Compound; Symmetry; Functional; Highest spin moment in any atom-centred sphere [Bohr magnetons]
AlPd₅V; P4/mmm; r²SCAN; 1.66